Simulation summary

Formula & Space group & Case & Functional & Remark & Result & observed \\
\hline
MnSO$_4$ & #63 & - & r²SCAN+U & - & principal component of the electric field gradient at the manganese site -3.71 ×10²¹ V/m²; electric field gradient asymmetry η at the manganese nucleus 0.46; Mn quadrupolar coupling magnitude 29.6 MHz; maximum manganese nuclear quadrupole resonance (NQR) frequency 8.54 MHz; principal component of the electric field gradient at the sulfur site 0.88 ×10²¹ V/m²; electric field gradient asymmetry η at the sulfur nucleus 0.80 & - \\
glassy Zn$_{0.7}$Zr$_{0.22}$In$_{0.08}$O$_{1.26}$ & - & - & r²SCAN+rVV10 & a learned potential made the glass; this method failed its lab check; its conductivities tend to be low & Allen–Feldman thermal conductivity κ$_{AF}$ at T = 100 K 0.481 W/m·K; Allen–Feldman thermal conductivity κ$_{AF}$ at T = 150 K 0.632 W/m·K; Allen–Feldman thermal conductivity κ$_{AF}$ at T = 200 K 0.734 W/m·K; Allen–Feldman thermal conductivity κ$_{AF}$ at T = 250 K 0.803 W/m·K; Allen–Feldman thermal conductivity κ$_{AF}$ at T = 400 K 0.907 W/m·K; Allen–Feldman thermal conductivity κ$_{AF}$ at T = 500 K 0.937 W/m·K & - \\
Y2Rh2ZnAl & Ibam & - & r2SCAN & - & number of electrons in occupied 3p states per Al atom 2.2; DOS-weighted average of E − E$_F$ over occupied Al 3p states -3.67 eV & - \\
TiAu$_3$Zn$_5$ & #193 & - & r2SCAN & - & N(E$_F$) with SOC 0.28 per eV per atom & - \\
Sn2GeF6 & P-1 & electrons & HSE06+SOC & - & Seebeck coefficient (1e+18 cm⁻³ doping, 300 K) -523 uV/K; Seebeck coefficient (1e+19 cm⁻³ doping, 300 K) -326 uV/K; Seebeck coefficient (1e+20 cm⁻³ doping, 300 K) -146 uV/K; Seebeck coefficient (1e+21 cm⁻³ doping, 300 K) -48 uV/K & - \\
film of Pm$\bar{3}$m LaPd$_3$(111) on P6$_3$/mmc InGaO$_3$(0001) & - & - & r²SCAN+rVV10 with HSE06 band edges & this method failed a lab check: a barrier's change between two metals on one substrate & electron Schottky barrier -0.05 eV; hole Schottky barrier 3.35 eV & - \\
K4HfO4 & P-1 & - & r²SCAN shifted to the HSE06 gap & - & refractive index for 589 nm light polarised at an angle of 16° to the b-axis 1.66; n at 589 nm along the indicatrix axis 27° from the crystallographic c axis 1.66; index of refraction at 589 nm along a principal axis tilted 23° from a 1.67 & - \\
Na$_3$CuSe$_2$ & #167 & - & r²SCAN+rVV10 & - & average Bader volume per Na atom 10.3 Å3; average Bader volume per Cu atom 25.5 Å3; average Bader volume per Se atom 45.1 Å3 & - \\
CsCuAlF$_6$ & #62 & - & r2SCAN & - & effective mass of electrons 14.00 m0 & - \\
Y$_3$AuIn$_2$ & #123 & - & r2SCAN & - & ρ × λ (worst axis) 20.3 ×10⁻¹⁶ Ω m² & - \\
C$_{12}$H$_{11}$HgI$_2$N$_9$O & #2 & - & r²SCAN+rVV10 & - & principal component of the electric field gradient at the oxygen site -14.4 ×10²¹ V/m²; electric field gradient asymmetry η at the oxygen nucleus 0.81; O quadrupolar coupling magnitude 8.92 MHz; maximum oxygen nuclear quadrupole resonance (NQR) frequency 2.43 MHz & - \\
Ca$_3$PtIn$_3$Sn$_2$ & #189 & - & r2SCAN & - & DOS at E$_F$ 0.26 per eV per atom & - \\
Pd$_6$AuBi$_3$ & #12 & - & r2SCAN & - & number of electrons in occupied 6p states per Bi atom 3.1; DOS-weighted average of E − E$_F$ over occupied Bi 6p states -3.70 eV & - \\
AgCdVO$_4$ & #62 & - & r2SCAN & - & convex hull distance ΔE$_{hull}$ 0.0 meV per atom; energy of cohesion 4.61 eV atom⁻¹; density 5.94 g/cm^3 & - \\
gahnite (ZnAl$_2$O$_4$) & - & (111) biaxial strain, ε$_∥$ = +3.6%, ε$_⊥$ = 0 & GW (G0W0@r²SCAN) & - & calculated VBM–CBM gap 5.97 eV & - \\
NaCuMg28Al2O32 & Cmmm & - & r²SCANh & - & magnetic moment 0.00 μB/atom & - \\
PtAuIn & #26 & - & r2SCAN & - & DOS at E$_F$ 0.29 per eV per atom & - \\
Mg$_2$ZnS$_3$ & #9 & Zn-site Li (Li$_{Zn}$) & r²SCAN with HSE06 band edges & further charges may be stable & zero-phonon line for electron capture in charge state 0 3.09 eV; lattice reorganization energy λ (e⁻ capture, initial q = 0) 0.67 eV; average phonon energy for electron capture in charge state 0 33 meV; lower bound on the Huang–Rhys factor S for electron capture in charge state 0 20.4; classical activation energy for non-radiative electron capture by a centre of charge 0 2.16 eV; luminescence band maximum for radiative capture of an electron by the defect with charge 0 2.41 eV & - \\
ScAl$_3$N$_4$ & #8 & - & r2SCAN & - & formation energy per atom -1.61 eV atom⁻¹ & - \\
K₂PbHfTe₄ & P2/m & - & r²SCAN+rVV10 shifted to the HSE06 gap & - & 589 nm index of refraction with vibration direction nearly normal to (001) 2.95; index of refraction for b-polarized light (589 nm) 3.93; index of refraction at 589 nm along a principal axis tilted 3° from a 5.61 & - \\
Mg2VO4 & I41/amd & - & r²SCAN+U & - & effective density of states at the valence band edge at 300 K 1.8e+20 cm⁻³; valence-band separation E$_{v1}$ − E$_{v2}$ within the VBM spin channel 0.00 eV; splitting between the highest spin-up and highest spin-down valence states 2.66 eV & - \\
PbSnS$_3$ & #12 & in the BaSnS$_3$ lattice & r2SCAN & - & lowest zone-center optical phonon frequency (negative if imaginary) -44.96 cm-1 & - \\
As$_2$S$_5$ & #14 & - & HSE06 & - & calculated smallest direct gap 2.73 eV; calculated energy gap including spin-orbit interaction 2.68 eV & As2S5 (amorphous): optical gap = 2.2 eV (optical absorption edge) \\
Ba$_2$Al$_7$Sn & #115 & - & r2SCAN & - & orbital-resolved DOS at E$_F$ for Ba 5d (eV⁻¹ per Ba atom) 0.21; orbital-resolved DOS at E$_F$ for Al 3p (eV⁻¹ per Al atom) 0.17; orbital-resolved DOS at E$_F$ for Sn 5s (eV⁻¹ per Sn atom) 0.079; orbital-resolved DOS at E$_F$ for Sn 5p (eV⁻¹ per Sn atom) 0.16 & - \\
SrGa$_2$I$_6$ & #146 & - & r²SCAN+rVV10 & - & convex hull distance ΔE$_{hull}$ 0.0 meV per atom; energy of cohesion 2.86 eV atom⁻¹; density 4.40 g/cm^3; formation enthalpy with spin-orbit coupling -0.987 eV atom⁻¹ & - \\
VBO$_4$ & #82 & conduction-band electrons & r²SCAN+SOC & The electrons are so heavy that they may hop rather than move in bands, which the calculation assumes & Seebeck coefficient (1e+18 cm⁻³ doping, 600 K) -848 uV/K; Seebeck coefficient (1e+19 cm⁻³ doping, 600 K) -649 uV/K; Seebeck coefficient (1e+20 cm⁻³ doping, 600 K) -451 uV/K; Seebeck coefficient (1e+21 cm⁻³ doping, 600 K) -255 uV/K & - \\
Rb2Ti4O9 & C2/m & - & HSE06 & - & calculated VBM–CBM gap 4.79 eV & - \\
La2RhPt4Ga3 & P-4m2 & - & r2SCAN & - & average Bader volume per La atom 20.6 Å3; average Bader volume per Rh atom 18.7 Å3; average Bader volume per Pt atom 22.7 Å3; average Bader volume per Ga atom 13.8 Å3 & - \\
Hg$_3$GaAsSCl$_4$ & #186 & - & r²SCAN+rVV10 & - & As quadrupolar coupling magnitude 24.6 MHz; maximum arsenic nuclear quadrupole resonance (NQR) frequency 12.3 MHz; principal component of the electric field gradient at the sulfur site -4.24 ×10²¹ V/m²; electric field gradient asymmetry η at the sulfur nucleus 0.00; S quadrupolar coupling magnitude 7.11 MHz; maximum sulfur nuclear quadrupole resonance (NQR) frequency 3.55 MHz & - \\
Cu$_2$Ti$_3$O$_8$ & #12 & - & r2SCAN & - & vibrational free energy at 50 K 68 meV per atom; vibrational free energy at 100 K 67 meV per atom; vibrational free energy at 200 K 59 meV per atom; vibrational free energy at 298 K 43 meV per atom; vibrational free energy at 600 K -40 meV per atom; vibrational free energy at 1000 K -204 meV per atom & - \\
Sc$_2$ZrCu$_3$ & #123 & - & MACE-MPA-0 (machine-learned potential) & - & lowest zone-center optical phonon frequency (negative if imaginary) 77.96 cm-1 & - \\
Fr₂ThF₆ & P6̄2m & - & r2SCAN & - & E(VB) − E(VB−1) 0.00 eV & - \\